DFT results

We ran r2SCAN+rVV10 on Cs3Tb2YTe6 (space group C2/m) and found that its unit cell volume is 934.6 Å³ and its number of atoms in the cell is 24.
When CH$_{4}$N$_{2}$Se (space group Pmc2$_{1}$, #26) is calculated with HSE06+D3, the cell volume V (32 atoms) is 384.9 Å³ and the volume per atom is 12.03 Å³.
We ran mBEEF on Mg2ZnCdPt2O8 (space group Imm2) and found that its unit cell volume (28 atoms) is 326.5 Å³.
When Pd$_{8}$P (space group Pnma, #62) is calculated with r2SCAN, the volume of the unit cell (36 atoms) is 542.9 Å³ and the volume per atom is 15.08 Å³.
We ran PET-OMat-S (machine-learned potential) on Hf4Te3Se (space group C2) and found that its unit cell volume (16 atoms) is 362.4 Å³.
We ran MACE-MPA-0 (machine-learned potential) on MgCdSe$_{2}$ (space group R-3m, #166) and found that its conventional cell volume (hexagonal axes) is 268.0 Å³ and its number of formula units Z is 3.
We ran SevenNet-0 (machine-learned potential) on Hf$_{2}$ZrWNi$_{2}$Si$_{6}$ (space group Cm, #8) and found that its unit cell volume is 381.8 Å³ and its number of formula units Z is 2.
When MgSn$_{5}$O$_{6}$ (space group Cm, #8) is calculated with CHGNet 0.3.0 (machine-learned potential), the conventional cell volume is 474.7 Å³ and the number of atoms in the cell is 24.
When Pt3Cu2 (space group R-3m) is calculated with r2SCAN, the unit cell volume (hexagonal axes, 15 atoms) is 209.5 Å³.
When ordered Sc$_{0.75}$In$_{0.25}$N (space group R-3m, #166) is calculated with SevenNet-0 (machine-learned potential), the unit cell volume (hexagonal axes) is 282.4 Å³ and the number of atoms in the cell is 24.
When Hf3ZrC4 (space group P-6m2) is calculated with PBEsol, the unit-cell volume is 98.55 Å³, the number of formula units Z is 1 and the volume per atom is 12.32 Å³.
We ran r2SCAN+rVV10 on BiSeO$_{2}$ (space group Pc, #7) and found that its unit-cell volume (48 atoms) is 869.8 Å³ and its volume per atom is 18.12 Å³.